Calculated properties

At the r2SCAN level, Zr4TiFe5 (P4/mmm) shows a magnetisation μ_0M of 0.30 T and a P(E_F) of -35 %.

According to r2SCAN, Ni15Zn4Ga (P4/mmm) has a magnetisation μ_0M of 0.36 T and a P(E_F) of -60 %.

At the r2SCAN level, Hf2CrPd (P4/mmm) shows a magnetisation μ_0M of 0.18 T and a P(E_F) of -36 %.

At the r2SCAN level, CrCo2Ni (R-3m) shows a magnetisation μ_0M of 0.016 T and a P(E_F) of -73 %.

According to r2SCAN, Sc2ZnGa2 (C2/m) has a magnetisation μ_0M of 0.070 T and a P(E_F) of 27 %.

At the r2SCAN+U level, RbPuSnCl6 (P312) shows a magnetisation μ_0M of 0.18 T.

According to r2SCAN+rVV10, TlCuPuSeS2 (P21/m) has a magnetisation μ_0M of 0.32 T and a P(E_F) of 66 %.

According to r2SCAN, Sc2FePd (P4/mmm) has a magnetisation μ_0M of 0.20 T and a P(E_F) of -44 %.

At the r2SCAN+U level, NiAmAtO6 (P312) shows a magnetisation μ_0M of 0.60 T and a P(E_F) of 88 %.

According to r2SCAN+rVV10, Tl2CeAcS4 (P2/m) has a magnetisation μ_0M of 0.049 T.

At the r2SCAN level, FeAl4 (C2/c) shows a magnetisation μ_0M of 0.14 T and a P(E_F) of -8 %.

At the r2SCAN+U+rVV10 level, K4MnRu4(CO3)8·8H2O (P-1) shows a magnetisation μ_0M of 0.18 T.

According to r2SCAN, La4FeSi (P-1) has a magnetisation μ_0M of 0.12 T and a P(E_F) of 3 %.

According to r2SCAN+U, SrBiMnFeO6 (R3) has a magnetisation μ_0M of 0.80 T.

According to r2SCAN+U, KPu4Cl12 (Im-3) has a magnetisation μ_0M of 0.43 T and a P(E_F) of 100 %.

According to r2SCAN, MnFeCo2P2 (Pmc21) has a magnetisation μ_0M of 0.90 T and a P(E_F) of -31 %.